First-principles data

1. amorphous WSi alloy (atomic ratio W:Si = 79:21): DFT (r2SCAN) (remark: a learned potential made the glass; some cells are partly ordered) Kubo-Greenwood resistivity at 300 K 164 μΩ cm
2. amorphous Cu4NbNiTiZr alloy: DFT (r2SCAN) (remark: a learned potential made the glass) Kubo-Greenwood resistivity at 300 K 168 μΩ cm
3. amorphous NiPd alloy: DFT (r2SCAN) (remark: a learned potential made the glass; some cells are partly ordered) Kubo-Greenwood resistivity at 300 K 62.1 μΩ cm